Li3TeF in No. 221 / LDA / conventional cell volume (5 atoms) 69.38 Å³
MgZn3Se4 in No. 121 / r2SCAN / conventional cell volume 377.6 Å³ / number of atoms in the cell 16
cubic antiperovskite Sr3GeO in Pm-3m / MACE-MPA-0+D3(BJ) (machine-learned potential) / conventional cell volume 124.1 Å³ / number of formula units Z 1
MgZr4Co5 in No. 123 / MS1 (remark: doubtful) / conventional cell volume 162.5 Å³ / number of atoms in the cell 10
Ca3SbH(BH4)2 in No. 4 / r2SCAN / conventional cell volume 399.3 Å³ / number of atoms in the cell 30
Co2C in Pnnm / SevenNet-l3i5 (machine-learned potential) / conventional cell volume (Z = 2) 54.87 Å³
MgHg2Be2S5 in No. 119 / PET-OMat-S (machine-learned potential) / conventional cell volume (20 atoms) 411.4 Å³
CuPt-ordered InGaP2 in R3m / MACE-MPA-0 (machine-learned potential) / conventional cell volume (hexagonal axes, 12 atoms) 286.6 Å³ / volume per atom 23.88 Å³